Simulation summary

We ran DFT-PBE on ordered NaI0.25Cl0.75 (P6_3/mmc) and found that its shear modulus G is 4.1 GPa and its elastic modulus is 11 GPa.
We ran DFT-r2SCAN on AsLuPt (P6_3/mmc) and found that its shear modulus G is 36 GPa and its elastic modulus is 100 GPa.
When As2LaPd2 (I4/mmm) is calculated with DFT-r2SCAN, the shear modulus G is 41 GPa and the elastic modulus is 109 GPa.
We ran DFT-r2SCAN on W2RuB (Cmcm) and found that its shear modulus G is 138.6 GPa and its elastic modulus is 365 GPa.
When BePRb (Pmn2_1) is calculated with r2SCAN+rVV10, the shear modulus G is 13 GPa and the elastic modulus is 35 GPa.
We ran r2SCAN+rVV10 on RbS (P3_121) and found that its shear modulus G is 6 GPa and its elastic modulus is 17 GPa.
We ran DFT-PBE on cementite-type Pd3Si and found that its shear modulus G is 43.2 GPa and its elastic modulus is 119 GPa.
We ran r2SCAN+rVV10 on As2CaRu2 (I4/mmm) and found that its shear modulus G is 62 GPa and its elastic modulus is 157 GPa.
When GaMnO6Sb2 (P-1) is calculated with r2SCAN+rVV10, the shear modulus G is 27 GPa and the elastic modulus is 66 GPa.
We ran DFT-r2SCAN on AlCa2O6Sb (P2_1/c) and found that its shear modulus G is 106.1 GPa and its elastic modulus is 267 GPa.
When BiCdTe3Tl (R3m) is calculated with r2SCAN+rVV10, the shear modulus G is 12 GPa and the elastic modulus is 33 GPa.
When Bi2PdRb2 (Cmcm) is calculated with r2SCAN+rVV10, the shear modulus G is 10 GPa and the elastic modulus is 24 GPa.